Compound  Space group  Functional  Result
monoclinic yttrium dititanate  #12  r2SCAN  m_h* (23° from a*) 1.2 m₀; m_h* (∥ b) 4.0 m₀; effective hole mass along a direction tilted 23° from the c axis 4.3 m₀
Cs3SrSn2Br9  P-3m1  r²SCAN+rVV10  hole effective mass in the ab plane 0.47 m₀; effective mass of holes in the c direction 0.42 m₀
triclinic C15H12MoN2O6  #2  r²SCAN+rVV10  valence-band hole effective mass at an angle of 7° to the reciprocal axis c* 0.78 m₀; hole effective mass at 7° from [110] 2.9 m₀; hole effective mass at 4° from [1−10] 14 m₀
monoclinic Li3Ca2NpS6  #12  r2SCAN  effective hole mass along a direction tilted 2° from the c axis 2.2 m₀; m_h* (∥ b) 26 m₀
orthorhombic CaCoSi4O10  #68  r²SCAN+U  m_h* (∥ b) 11 m₀; hole effective mass along a 11 m₀
monoclinic Co3NbO8  #9  r²SCAN+U  m_h* (12° from a*) 3.2 m₀; effective hole mass along a direction tilted 12° from the c axis 4.9 m₀; m_h* (∥ b) 9.2 m₀
monoclinic C12H6F6N2O  #15  r²SCAN+rVV10  effective mass of holes in the c direction 3.0 m₀; m_h* (∥ b) 17 m₀; effective hole mass m_h along the reciprocal axis a* 21 m₀
orthorhombic LiY2MnS5  #36  r2SCAN  effective mass of holes in the c direction 1.5 m₀; hole effective mass along a 2.0 m₀; m_h* (∥ b) 10 m₀